| Formula | Space group | Method | Result |
|---|---|---|---|
| EuGe2I6 | C2/m | r2SCAN+rVV10 | main component Vzz of the EFG tensor at Eu -3.72 ×10²¹ V/m²; EFG asymmetry parameter η at the Eu site 0.60; size of the Eu NMR quadrupolar coupling CQ 81.3 MHz; highest Eu NQR frequency 23.0 MHz; main component Vzz of the EFG tensor at Ge -0.67 ×10²¹ V/m²; EFG asymmetry parameter η at the Ge site 0.48 |
| ordered RhGa0.5Al0.5 | P4/mmm, No. 123 | DFT (r2SCAN) | main component Vzz of the EFG tensor at Al -0.33 ×10²¹ V/m²; EFG asymmetry parameter η at the Al site 0.00; size of the Al NMR quadrupolar coupling CQ 1.18 MHz; highest Al NQR frequency 0.354 MHz |
| Fr2KAmCl6 | Fm-3m | r2SCAN+rVV10 | main component Vzz of the EFG tensor at Fr -0.84 ×10²¹ V/m²; EFG asymmetry parameter η at the Fr site 0.00; main component Vzz of the EFG tensor at K 0.13 ×10²¹ V/m²; EFG asymmetry parameter η at the K site 0.00; size of the K NMR quadrupolar coupling CQ 0.189 MHz; highest K NQR frequency 0.095 MHz |
| ScCo2RuB | P4/mmm | DFT (r2SCAN) | main component Vzz of the EFG tensor at Sc 1.50 ×10²¹ V/m²; EFG asymmetry parameter η at the Sc site 0.00; size of the Sc NMR quadrupolar coupling CQ 8.00 MHz; highest Sc NQR frequency 1.72 MHz; main component Vzz of the EFG tensor at Co -5.07 ×10²¹ V/m²; EFG asymmetry parameter η at the Co site 0.49 |